Computed values

compound  symmetry  system  functional  result
Mn6SiB2  #71  -  r2SCAN+DMFT at 600 K with a fixed double counting, paramagnetic  paramagnetic DMFT band gap 0.0 eV; largest instantaneous local magnetic moment along one axis from DMFT 2.37 μ_B; DMFT local moment m_loc on long timescales 1.42 μ_B
Al2Co  #225  -  PBEsol+DMFT at 600 K with a fixed double counting, paramagnetic  paramagnetic DMFT band gap 0.0 eV; m*/m_DFT from DMFT 1.22; electronic specific heat coefficient γ per formula unit from dynamical mean-field theory 5.5 mJ/(mol K²); largest instantaneous local magnetic moment along one axis from DMFT 1.30 μ_B; largest PM-state long-lived site magnetic moment along one axis calculated with DMFT 0.12 μ_B
WSc2C2  #15  -  PBEsol+DMFT at 600 K with a fixed double counting, paramagnetic  paramagnetic DMFT band gap 0.0 eV; m*/m_DFT from DMFT 1.02; electronic specific heat coefficient γ per formula unit from dynamical mean-field theory 5.0 mJ/(mol K²); largest instantaneous local magnetic moment along one axis from DMFT 1.69 μ_B; largest PM-state long-lived site magnetic moment along one axis calculated with DMFT 0.06 μ_B
Cu3Co2Y  #65  double counting: fixed, bands: r2scan, kelvin: 600  r2SCAN+DMFT at 600 K with a fixed double counting, paramagnetic  paramagnetic DMFT band gap 0.0 eV; largest PM-state long-lived site magnetic moment along one axis calculated with DMFT 0.53 μ_B; largest instantaneous local magnetic moment along one axis from DMFT 1.47 μ_B